AlW3N6 (space group C2/m) | DFT (r2SCAN) | magnetic moment per atom 0.0 μ_B/atom
Hf5SbTe4 (space group No. 38) | DFT (LDA) | magnetic moment per atom 0.0 μ_B/atom
KAlTiO4 (space group P31c) | hybrid DFT (HSE06) | magnetic moment per atom 0.0 μ_B/atom
ZrAs2 (zirconium diarsenide) (space group No. 62) | DFT (r2SCAN) | magnetic moment per atom 0.0 μ_B/atom
CrB2O4 (space group No. 14) | DFT (r2SCAN) | magnetic moment per atom 0.0 μ_B/atom
PdGeF6 (space group R-3) | DFT (PBE) | magnetic moment per atom 0.0 μ_B/atom
copper palladium iodide Cu2PdI4 (space group No. 87) | HSE06+D3 | magnetic moment per atom 0.0 μ_B/atom
Cs2SiF6 (cesium silicofluoride) (space group No. 225) | DFT (PBE) | magnetic moment per atom 0.0 μ_B/atom